{"compound": "C12H18NiO4", "space_group": "P-1", "method": "r2SCAN+rVV10", "energy above hull [meV/atom]": 131, "cohesive energy [eV/atom]": 4.64, "density [g/cm³]": 1.62}
{"compound": "BaSc2O4", "space_group": "Pnma", "method": "r2SCAN", "shear modulus [GPa]": 77.4, "Young's modulus [GPa]": 197, "Poisson ratio": 0.28, "density [g/cm³]": 5.17, "hydrostatic bulk modulus [GPa]": 146, "universal anisotropy index": 0.16}
{"compound": "BaSb2O6", "space_group": "Fddd", "method": "r2SCAN", "energy above hull [meV/atom]": 51, "cohesive energy [eV/atom]": 4.71, "density [g/cm³]": 5.69, "formation energy with spin-orbit coupling [eV/atom]": -2.016}
{"compound": "SiSn", "space_group": "Imm2", "system": "at 2 GPa", "method": "HSE06", "calculated band gap [eV]": 0.43}
{"compound": "orthorhombic YGeBi", "space_group": "Cmcm", "method": "SevenNet-l3i5 (machine-learned potential)", "shear modulus (Hill average) [GPa]": 21.32, "Young's modulus (Hill average) [GPa]": 57.20, "Poisson's ratio (Hill average)": 0.341, "longitudinal speed of sound in a polycrystal [km/s]": 3.366, "transverse speed of sound in a polycrystal [km/s]": 1.652, "elastic Debye temperature [K]": 185.9}
{"compound": "P6/mmm LaZn5(10-10) on Pmc21 AlInN2(010) [wurtzite (10-10)]", "method": "r2SCAN+rVV10", "shortest distance across [Å]": 2.30, "interface dipole [eV]": -1.17}
{"compound": "cubic CsScGeI6", "space_group": "F-43m", "method": "GW (G₀W₀@HSE06)", "calculated band gap [eV]": 3.32}
{"compound": "orthorhombic B5CN4", "space_group": "Pmma", "method": "PBEsol", "energy of formation [eV per atom]": -1.02}
{"compound": "monoclinic YMgAu4", "space_group": "C2/m", "method": "r2SCAN", "states at Fermi level with spin-orbit coupling [per eV per atom]": 0.38}
{"compound": "rhombohedral Tl2MgMnO6", "space_group": "R3", "method": "r2SCAN", "energy of formation [eV per atom]": -1.59}
{"compound": "hexagonal SnGe", "space_group": "P63mc", "method": "r2SCAN", "interband ε2 (3 eV)": 33, "interband ε2 (5 eV)": 11}
{"compound": "monoclinic Zr3Fe", "space_group": "C2/m", "method": "r2SCAN", "remark": "without LO-TO splitting", "top optical phonon [cm⁻¹]": 208}
{"compound": "monoclinic MgMn2O4", "space_group": "Cc", "method": "r2SCAN+U", "nearest neighbours (Mn–O) [Å]": 1.89, "nearest neighbours (Mg–O) [Å]": 1.97}
{"compound": "monoclinic C21H15BrO", "space_group": "Cc", "method": "r2SCAN+rVV10 shifted to the HSE06 gap", "refractive index at long wavelengths": 1.97, "electronic permittivity": 3.87, "refractive index at 589 nm": 2.14, "birefringence at long wavelengths": 0.709, "birefringence at 589 nm": 1.037, "onset of direct absorption at 1 per μm [eV]": 2.92}
{"compound": "monoclinic NbAs2", "space_group": "C2/m", "method": "PBEsol+DMFT at 600 K with a fixed double counting", "magnetic ions' share of the states at the poorer edge of the gap by DMFT, taken as 0 if there is no gap or a wide band sets it [%]": 0.00}
{"compound": "orthorhombic Ni2HfGe", "space_group": "Cmcm", "method": "r2SCAN", "calculated band gap with spin-orbit coupling [eV]": 0.00}